{"formula": "CuAl(SO4)2", "sg": "#12", "xc": "DFT-r2SCAN", "quadrupole coupling size (Al) [MHz]": 1.55, "highest NQR line (Al) [MHz]": 0.465, "field gradient Vzz (S) [×10²¹ V/m²]": -2.04, "field gradient's asymmetry (S)": 1, "quadrupole coupling size (S) [MHz]": 3.42, "highest NQR line (S) [MHz]": 1.98}
{"formula": "ScRuAl", "sg": "#62", "xc": "DFT-r2SCAN", "quadrupole coupling size (Ru) [MHz]": 69.9, "highest NQR line (Ru) [MHz]": 20.6, "field gradient Vzz (Al) [×10²¹ V/m²]": -1.57, "field gradient's asymmetry (Al)": 0.08, "quadrupole coupling size (Al) [MHz]": 5.56, "highest NQR line (Al) [MHz]": 1.67}
{"formula": "La2BeGa2O7", "sg": "P-421m", "xc": "DFT-r2SCAN", "quadrupole coupling size (Be) [MHz]": 0.026, "highest NQR line (Be) [MHz]": 0.013, "field gradient Vzz (Ga) [×10²¹ V/m²]": 4.37, "field gradient's asymmetry (Ga)": 0.69, "quadrupole coupling size (Ga) [MHz]": 18.1, "highest NQR line (Ga) [MHz]": 9.72}
{"formula": "Ca2Ni3Ge", "sg": "P63/mmc", "xc": "DFT-r2SCAN", "quadrupole coupling size (Ni) [MHz]": 9.88, "highest NQR line (Ni) [MHz]": 4.95, "field gradient Vzz (Ge) [×10²¹ V/m²]": 0.11, "field gradient's asymmetry (Ge)": 0.00, "quadrupole coupling size (Ge) [MHz]": 0.515, "highest NQR line (Ge) [MHz]": 0.086}
{"formula": "Gd3CuSnS7", "sg": "P63", "xc": "DFT-r2SCAN", "quadrupole coupling size (Cu) [MHz]": 49.1, "highest NQR line (Cu) [MHz]": 24.5, "field gradient Vzz (Sn) [×10²¹ V/m²]": -2.87, "field gradient's asymmetry (Sn)": 0.00}
{"formula": "Rb2NaInSb2", "sg": "#72", "xc": "r2SCAN+rVV10", "quadrupole coupling size (Na) [MHz]": 1.54, "highest NQR line (Na) [MHz]": 0.778, "field gradient Vzz (In) [×10²¹ V/m²]": 1.95, "field gradient's asymmetry (In)": 0.13, "quadrupole coupling size (In) [MHz]": 36.4, "highest NQR line (In) [MHz]": 6.06}
{"formula": "Cs2SrBr3Cl", "sg": "#71", "xc": "r2SCAN+rVV10", "quadrupole coupling size (Sr) [MHz]": 12.9, "highest NQR line (Sr) [MHz]": 2.11, "field gradient Vzz (Cl) [×10²¹ V/m²]": -1.35, "field gradient's asymmetry (Cl)": 0.68, "quadrupole coupling size (Cl) [MHz]": 2.66, "highest NQR line (Cl) [MHz]": 1.43}
{"formula": "Ir2VGa", "sg": "#123", "xc": "DFT-r2SCAN", "quadrupole coupling size (Ga) [MHz]": 11.9, "highest NQR line (Ga) [MHz]": 5.96}
{"formula": "MgGa2HfO6", "sg": "#146", "xc": "DFT-r2SCAN", "quadrupole coupling size (Hf) [MHz]": 1501, "highest NQR line (Hf) [MHz]": 322}
{"formula": "CaAu3Al2", "sg": "#62", "xc": "DFT-r2SCAN", "quadrupole coupling size (Al) [MHz]": 4.68, "highest NQR line (Al) [MHz]": 1.28}
{"formula": "ZrTiSe", "sg": "#129", "xc": "DFT-r2SCAN", "quadrupole coupling size (Ti) [MHz]": 7.17, "highest NQR line (Ti) [MHz]": 1.54, "field gradient Vzz (Se) [×10²¹ V/m²]": 2.54, "field gradient's asymmetry (Se)": 0.00}
{"formula": "Li4SrCaSi2O8", "sg": "#57", "xc": "DFT-r2SCAN", "quadrupole coupling size (Ca) [MHz]": 2.99, "highest NQR line (Ca) [MHz]": 0.637}